Simulation summary

Pd3Pt2Co2Fe [I4mm], 1 + 1 superlattice; SOGGA; DOS near EF (about ±0.4 eV): 0.982 states/eV per atom; spin polarisation in the vicinity of the Fermi level: -37.18 %; largest on-site spin moment: 2.961 Bohr magnetons
ZrMg4N4 [P-1], at 300 K; r2SCAN; heat-carrier mean free path (median): 54 nm; κ-weighted median phonon speed: 4.6 km s⁻¹; median lifetime of the phonons responsible for heat conduction: 10 ps
TlAlGeS3 [P21/m], Ge on Al's site, in the growth that favours it most; r2SCAN with HSE06 band edges (remark: further charges may be stable); ΔEf(q = +1) with the Fermi energy at the VBM: 0.45 eV; ΔEf(q = 0) with the Fermi energy at the VBM: 0.66 eV; ΔEf(q = -1) with the Fermi energy at the VBM: 0.85 eV
AlGa5P3Sb3 [Pmm2]; HSE06; theoretical largest energy gap near the Fermi level: 0.969 eV; theoretical E_LUMO − E_HOMO: 0.969 eV
Cr2VC [Cmcm], (130) surface, no spin; r2SCAN; work function φ: 4.67 eV
AgNi4Sb [C2/m]; r2SCAN+rVV10; formation energy from the elements: 0.10 eV atom⁻¹
TiGeO4 [I4_1md], neutral Ge vacancy (V_{Ge}), 48-atom cell; r2SCAN+D3(BJ) (remark: doubtful: the moment doesn't fit the electron count, so bands are partly filled on this k-mesh); net μ_spin per cell: 3.046 Bohr magnetons; largest on-site spin moment: 0.775 Bohr magnetons
BiMnBaF [P4/nmm]; r2SCAN+SOC; Mn orbital moment for magnetization along the c axis: 0.074 Bohr magnetons; μ_orb of Mn (spins ∥ a): 0.060 Bohr magnetons
BiPtSbO6 [P-31c], electrons; r2SCAN+SOC; Seebeck coefficient (1e+18 cm⁻³ doping, 300 K): -623 μV K⁻¹; Seebeck coefficient (1e+19 cm⁻³ doping, 300 K): -426 μV K⁻¹; Seebeck coefficient (1e+20 cm⁻³ doping, 300 K): -236 μV K⁻¹; Seebeck coefficient (1e+21 cm⁻³ doping, 300 K): -83 μV K⁻¹
BiRh6Mg5 [Cmmm]; r2SCAN; ε2 at 3 eV excluding the intraband (Drude) term: 9.5; ε2 at 5 eV excluding the intraband (Drude) term: 8.2
VNaCs2O4 [P2_1/m]; r2SCAN shifted to the HSE06 gap; absorption threshold for vertical transitions at α = 1 μm⁻¹: 5.67 eV; theoretical onset energy in excess of the band gap Eg: 0.09 eV; absorption threshold for vertical transitions at α = 10 μm⁻¹: 5.72 eV; direct optical absorption coefficient α at λ = 589 nm: 0.00 per μm; η_max of an ideal 0.5 μm thick solar cell (direct transitions only): 0.0 %
La5Sn [C2/m]; r2SCAN; 5p orbital population per Sn atom (occupied states): 2.8; Sn 5p-band center vs. EF (occupied states): -1.93 eV
ZnGaPS [R3m]; r2SCAN; incompressibility: 82 GPa
ordered Hf0.25Ti0.75C [Pm-3m]; r2SCAN (remark: metallic, and in good metals electrons carry most of the heat); Wiedemann–Franz estimate of κe at T = 300 K: 44 W/(m·K); bulk/shear modulus ratio: 1.34; speed of longitudinal sound waves: 8.43 km s⁻¹; shear-wave speed cs: 5.16 km s⁻¹; vm: 5.70 km s⁻¹; Debye temperature θD: 768 K; minimal lattice thermal conductivity (k_min): 2.1 W/(m·K)
Ba6O5F [C2/m], at 300 K; r2SCAN; phonon frequency below which 50% of the heat is carried: 39 cm-1; phonon frequency below which 90% of the heat is carried: 103 cm-1
ZnMgGeSeBrCl3 [Pm]; r2SCAN; ρ_calc: 3.26 g/cm^3; decomposition energy (negative if stable): 28 meV per atom; cohesive energy: 3.15 eV atom⁻¹
palladium(001) on rutile-type silica(100); r2SCAN+rVV10 with HSE06 band edges; barrier height ΦBn: 2.60 eV; vs lab value: Pd on SiO2 (amorphous): Schottky barrier for electrons 4.2 eV (film)
ordered Mg0.5Cd0.5Po [R3m]; HSE06; theoretical bandgap: 0.84 eV
CoRaTeO6 [C2]; r2SCAN+U; NN Co–O separation: 1.85 Å; NN Te–O separation: 1.93 Å; NN Ra–O separation: 2.75 Å
Mn2WO5 [P-1]; r2SCAN+U; decomposition energy (negative if stable): 16 meV per atom
a-O-La-Si (18.2 at.% La and 18.2 at.% Si, balance O), P-for-Si substitution (P_{Si}); HSE06 (remark: this method failed its lab check; a learned potential made the glass; the carrier often lies away from the defect); standard deviation of the thermodynamic transition level ε(+1/0) with respect to the VBM, over sites: 0.33 eV; standard deviation of the thermodynamic transition level ε(0/-1) with respect to the VBM, over sites: 0.62 eV
NaGe3P3 [Pmc2_1]; SCAN; theoretical minimum direct energy gap: 1.67 eV
Ti3SeO5 [P31m]; LDA (remark: doubtful); electron effective mass: 1.77 mₑ
antimonselite (Sb2Se3), two-dimensional structure, 2 layers; PET-MAD-S 1.6+D3(BJ) (machine-learned potential); cleavage energy: 0.43 J/m^2
Cs2CdVBr6 [Fm-3m]; r2SCAN+U+rVV10; electron DOS effective mass: 0.30 mₑ; conduction-band effective DOS at 300 K: 4.2e+18 cm^-3; E(next same-spin CB) − E(lowest CB): 0.22 eV; mh*: 4.4 mₑ; valence-band density-of-states effective mass: 4.8 mₑ; hole effective density of states (Nv) at 300 K: 2.7e+20 cm^-3
Y4P3Se [I4/mmm]; r2SCAN; electronic density of states at the Fermi level N(EF): 0.20 per eV per atom
zincblende ZnPo; a search for surface states (r2SCAN); theoretical extent of unoccupied surface states into the band gap: 0.00 eV; theoretical energy by which filled surface states extend into the bandgap: 0.00 eV; theoretical portion of the bandgap spanned by surface states: 0.00 eV
Ni2CuSn4 [R-3m]; PBEsol+DMFT; largest long-lived d-shell local moment in the paramagnetic state: 0.030 Bohr magnetons; largest instantaneous d-electron local moment: 0.947 Bohr magnetons; ratio of the quasiparticle effective mass to the band mass: 1.100
In3La2Sr [P4/mmm]; r2SCAN; L*: 83; CIELAB red-green coordinate a*: -2; yellowness (b*): 3; C*ab: 4
C4H14F6N2O6P2U2 [P2_1/c]; r2SCAN+rVV10; electron DOS effective mass: 17 mₑ; conduction-band effective DOS at 300 K: 1.7e+21 cm^-3; E(next same-spin CB) − E(lowest CB): 0.00 eV; energy separation to the opposite-spin conduction band minimum: 1.02 eV; mh*: 29 mₑ; valence-band density-of-states effective mass: 9.9 mₑ
CdAg2SiTeS3 [Cm]; r2SCAN (remark: signs depend on the cell's orientation); piezoelectric stress constant (e31): 0.20 C/m2; piezoelectric stress constant (e32): -0.24 C/m2; piezoelectric stress constant (e33): -0.04 C/m2; piezoelectric stress constant (e35): -0.01 C/m2
Au4TiY [P4/mmm]; r2SCAN; elastic modulus c11: 151 GPa; elastic modulus c12: 127 GPa; elastic modulus c13: 100 GPa; elastic modulus c33: 228 GPa; elastic modulus c44: 43.4 GPa; elastic modulus c66: 88.9 GPa